DFT results

CdZnO2 (P3m1) / MACE-MPA-0 (machine-learned potential) / cell volume (12 atoms): 175.2 Å³
Cl₆In₂PbSr (#146) / DFT (r2SCAN) / unit-cell volume (hexagonal axes): 1010 Å³ / number of formula units Z: 3